First-principles data

TiTaPd4 (space group P4/mmm)
functional: r2SCAN
interband ε2 (0.5 eV): 28
interband ε2 (0.75 eV): 23
interband ε2 (1 eV): 18
interband ε2 (1.25 eV): 12
interband ε2 (1.5 eV): 11
interband ε2 (2 eV): 18

MoRh2Al8 (space group Immm)
functional: r2SCAN
magnetisation: 0.038 T
spin polarisation at Fermi level: 29 %